First-principles data

With r2SCAN, we obtain for TmCoGe2 (space group #63) a volume of the unit cell of 272.5 Å³, a number of formula units Z of 4 and a volume per atom of 17.03 Å³.